PBEsol+DMFT run on intermetallic Ta₂CrRu in No. 123 finished: coefficient of the T-linear term in the electronic heat capacity = 4.012 mJ/(mol K²)